MoB₃ in R3̄m, no. 166 ((0001) biaxial strain, ε = +1.6%) was studied in SCAN, where its near-Fermi-level density of states (DOS, window half-width ≈ 0.2 eV) equals 0.109 states/eV per atom. Within r2SCAN, Ga₂Co₃Er in P6/mmm, no. 191 is found to have a total magnetization excluding 4f moments of 0.00 μB per formula unit. W2Ag2CuAl3 in P4mm was studied in PET-MAD-S 1.6 (machine-learned potential), where its second-order elastic constant C44 equals 40.14 GPa, its polycrystalline Poisson's ratio ν (Hill average) equals 0.343, its polycrystalline P-wave velocity equals 4.885 km/s, its transverse elastic wave velocity in the polycrystal equals 2.386 km/s and its elastic Debye temperature θD equals 322.7 K. Within r²SCAN with HSE06 band edges, antisite silver on the scandium sublattice in delafossite ScAgO₂ in R3̄m, no. 166 is found to have a (-1/-2) thermodynamic transition level above the valence band edge of 1.94 eV and a (-1/-2) thermodynamic transition level below the conduction band edge of 1.57 eV. Titanium on the niobium site in fergusonite NbLaO₄ in C2/c, no. 15 was studied in HSE06, where its (+2/+1) thermodynamic transition level above the valence band edge equals 0.85 eV, its (+2/+1) thermodynamic transition level below the conduction band edge equals 4.51 eV, its (+1/-1) thermodynamic transition level above the valence band edge equals 1.25 eV and its (+1/-1) thermodynamic transition level below the conduction band edge equals 4.12 eV. Aluminum on the hafnium site in Hf₃CeO₈ in P1, no. 1 (1a (0.48, 0.51, 0.95)) was studied in r²SCAN with HSE06 band edges, where its E_ZPL (electron capture, initial charge 0) equals 2.71 eV, its relaxation energy for electron capture in charge state 0 equals 0.91 eV, its average phonon energy ⟨ħω⟩ for electron trapping at a defect of charge 0 equals 48 meV, its lower limit of the Huang-Rhys parameter for electron capture at q = 0 equals 18.9, its classical barrier height Eb for radiationless electron capture at defect charge 0 equals 0.90 eV and its luminescence band maximum for radiative capture of an electron by the defect with charge 0 equals 1.81 eV. Sc4La4Sb3As in Amm2 was studied in PBEsol, where its near-Fermi-level density of states (DOS, window half-width ≈ 0.4 eV) equals 0.953 states/eV per atom. Within r2SCAN, WMg₃O₆(112̄0) in R3̄, no. 148 (terminated by half a layer of Mg over O) is found to have a surface energy σ of 1.24 J/m². Within HSE06, carbon on the oxygen site in a-O-Nb (28.6 at.% Nb, balance O) (average over sites) (remark: this method failed its lab check; a learned potential made the glass; the carrier often lies away from the defect) is found to have an acceptor ionization energy (0/-1) of 3.98 eV, a (0/-1) thermodynamic transition level below the conduction band edge of 0.34 eV, a (-1/-2) thermodynamic transition level above the valence band edge of 3.58 eV and a (-1/-2) thermodynamic transition level below the conduction band edge of 0.74 eV. NbRu4Al3 in I4/mmm was studied in r²SCAN-L, where its near-Fermi-level density of states (DOS, window half-width ≈ 0.4 eV) equals 0.529 states/eV per atom. Within r²SCAN+rVV10, Bi₃AsSe₃(101̄) in P2₁/m, no. 11 (terminated by half a layer of Bi over Se, half a layer of As, half a layer of Bi and Bi) is found to have a surface energy σ of 0.39 J/m². NiFe₃ in Immm, no. 71 (under 8 GPa) was studied in r2SCAN, where its total magnetic moment per atom equals 2.22 μ_B/atom. Pt₆RhCo in P4/mmm, no. 123 was studied in r2SCAN, where its ε2^inter(0.5 eV) equals 122, its ε2^inter(0.75 eV) equals 72, its ε2^inter(1 eV) equals 55, its ε2^inter(1.25 eV) equals 45, its ε2^inter(1.5 eV) equals 37 and its ε2^inter(2 eV) equals 28. Pd₇ScSr₂P₃ in I4̄m2, no. 119 was studied in r2SCAN, where its DOS(EF) equals 0.35 per eV per atom. Within r2SCAN, a random substitutional alloy of Sr₀.₈₇₅Ba₀.₁₂₅Gd₂O₄ in Pnma, no. 62 is found to have an energy of mixing of 2.1 meV per atom, an interaction parameter of mixing Ω_mix of 0.135 eV per shared site, a net spin magnetization of 0.00 μ_B/atom, a theoretical density of 7.34 g/cc and a (V − V_Vegard)/V_Vegard of 0.1 %. Electron carriers in CuSrAs in P6₃/mmc, no. 194 was studied in r²SCAN with spin–orbit coupling (remark: The undoped crystal's own electrons and holes change the coefficient by 10 μV/K or more up to 10¹⁹ per cm³ at 300 K, up to 10²⁰ at 600 K and up to 10²⁰ at 900 K, and the second set's often at heavier doping and lower temperature too. Those values, of which some even have their sign reversed, hang on the gap, and on giving electrons and holes the same relaxation time. r2SCAN usually makes a gap too narrow. HSE06 gives these bands a gap of 0.49 eV), where its 600 K Seebeck coefficient when doped to 1e+18 carriers per cubic centimeter equals 54 μV K⁻¹, its 600 K Seebeck coefficient when doped to 1e+20 carriers per cubic centimeter equals -191 μV K⁻¹ and its 600 K Seebeck coefficient when doped to 1e+21 carriers per cubic centimeter equals -107 μV K⁻¹. Within HSE06 with spin–orbit coupling, the junction between InAs₀.₈₇₅P₀.₁₂₅ and InAs₀.₇₅P₀.₂₅, pseudomorphic on GaSb(001) is found to have a CBO (second layer relative to the first layer) of 0.0619 eV, a VBO (first layer relative to the second layer) of 0.0293 eV, a theoretical band gap of the first layer of 0.344 eV and a theoretical band gap of the second layer of 0.435 eV. ordered In₀.₂Ga₀.₈P₀.₂As₀.₈ in R3m, no. 160 was studied in HSE06, where its theoretical lowest direct bandgap equals 0.875 eV. WVSe₃Te in P3m1, no. 156 (cell parameters taken from TaWSe₃Te) was studied in rVV10, where its total magnetic moment per atom equals 0.15 μ_B/atom. Within r²SCAN+U+rVV10, MnBr₂ in P3̄m1, no. 164 (T = 300 K) is found to have a force from third-order IFCs as % of that from second-order IFCs at classical thermal displacements of 22, a 100 × τ_4ph⁻¹/τ_total⁻¹ for heat-carrying modes of 9 and a percentage contribution of tunneling to thermal conductivity of 3. Within PET-MAD-S 1.6 (machine-learned potential), Al₂AgPt₂Ru in P4̄m2, no. 115 is found to have a bulk elastic modulus of 145 GPa. SrYNi2Ge4 in Amm2 was studied in r2SCAN, where its electric field gradient Vzz at Sr equals 2.45 ×10²¹ V/m², its Sr quadrupolar asymmetry parameter ηQ equals 0.66, its size of the Sr NMR quadrupolar coupling CQ equals 18.1 MHz, its highest NQR transition frequency for Sr equals 2.91 MHz, its electric field gradient Vzz at Y equals 2.33 ×10²¹ V/m² and its Y quadrupolar asymmetry parameter ηQ equals 0.87. C₇H₁₂AgNO₃S in C2, no. 5 was studied in r²SCAN+rVV10, where its formation energy equals -0.34 eV/atom. Amm2 BaTiO3(010) on R-3m Bi2Te3(0001) was studied in r²SCAN+rVV10, where its work of separation equals 0.33 J/m², its d_min (film–substrate) equals 3.20 Å and its interfacial dipole shift equals -0.11 eV. Hf₆C₅O in C2/m, no. 12 was studied in r2SCAN, where its bulk elastic modulus equals 242 GPa. InMgCaBa in F4̄3m, no. 216 was studied in r2SCAN, where its modulus of rigidity equals 15.8 GPa, its Young's modulus E equals 39.4 GPa, its Poisson ratio equals 0.25, its theoretical density equals 3.82 g/cc, its modulus of hydrostatic compression equals 26.1 GPa and its universal elastic anisotropy (AU) equals 2.0. Li2MnN2 in P-3m1 was studied in r2SCAN, where its energy above the ground-state hull equals 0.0 meV per atom and its theoretical density equals 3.91 g/cc. Within PBEsol+D3, NaBrF₂ in R3̄m, no. 166 (under 5 GPa) is found to have a reciprocal of the direction-averaged inverse hole effective mass of 0.987 mₑ. Al₃RhScY₂Si₂ in Amm2, no. 38 was studied in r2SCAN, where its ε2^inter(3 eV) equals 16 and its ε2^inter(5 eV) equals 8.4. AlPt₆Sr₂B in R3̄m, no. 166 was studied in r2SCAN, where its small-sphere absorption in water over the 400–700 nm range equals 16 μm²/μm³ and its small-sphere absorption in water over the 700–1350 nm range equals 3.9 μm²/μm³. wolframite-type NbScO₄ was studied in LDA (remark: doubtful), where its reciprocal of the direction-averaged inverse hole effective mass equals 2.616 mₑ. a-Si₀.₇₂Y₀.₂₈O₁.₈₆ was studied in a learned potential, where its mass per unit volume equals 3.019 g/cc, its number density equals 69.452 atoms/nm³ and its average cation coordination equals 4.641.